DFT results

formula; functional; remark; total thermal conductivity at 300 K [W/(m K)]; electronic thermal conductivity at 300 K [W/(m K)]; vibrational thermal conductivity at 300 K [W/(m K)]
amorphous TiAl; r2SCAN; "a learned potential made the glass; some cells are partly ordered; this method failed its lab check"; 4.31; 3.44; 0.87
amorphous NiPtAl (atomic ratio Ni:Pt:Al = 54:28:18); r2SCAN; "a learned potential made the glass; some cells are partly ordered; this method failed its lab check"; 8.43; 7.93; 0.50